{"formula": "V2Mn5Co2Ga3", "sg": "Immm", "xc": "DFT-r2SCAN", "conventional cell volume (Z = 2) [Å³]": 308.9}
{"formula": "RbYSeTe", "sg": "R3m", "xc": "DFT-r2SCAN", "volume of the unit cell (hexagonal axes) [Å³]": 408.0, "number of formula units Z": 3, "volume per atom [Å³]": 34.00}
{"formula": "CaMo2O4", "sg": "Pnma", "xc": "r2SCAN+U", "unit cell volume (28 atoms) [Å³]": 334.0}
{"formula": "L12 U3Si", "xc": "DFT-r2SCAN", "cell volume [Å³]": 76.28, "number of formula units Z": 1}
{"formula": "CaZnAsH", "sg": "R-3m", "xc": "DFT-r2SCAN", "conventional cell volume (hexagonal axes, 24 atoms) [Å³]": 428.1}
{"formula": "ZrN", "sg": "P63/mmc", "xc": "AM05", "unit cell volume [Å³]": 46.98, "number of atoms in the cell": 4}
{"formula": "Ge4Se3S", "sg": "P-1", "xc": "r2SCAN+D4", "volume of the conventional unit cell [Å³]": 372.8, "number of atoms in the cell": 16}
{"formula": "DyOsB2", "sg": "Pnma", "xc": "DFT-r2SCAN", "unit-cell volume (16 atoms) [Å³]": 198.1}
{"formula": "MgCd2ZnTe4", "sg": "P3m1", "xc": "DFT-r2SCAN", "unit-cell volume [Å³]": 265.7, "number of formula units Z": 1}
{"formula": "Ni3Sn-type LaAl3", "xc": "DFT-PBEsol", "unit cell volume [Å³]": 173.8, "number of atoms in the cell": 8}
{"formula": "Ga3Al2Sb5", "sg": "I-4m2", "xc": "AM05", "conventional cell volume [Å³]": 586.4, "number of atoms in the cell": 20}
{"formula": "ZnInGaS4", "sg": "R3m", "xc": "r2SCAN+rVV10", "unit cell volume (hexagonal axes) [Å³]": 446.0, "number of formula units Z": 3}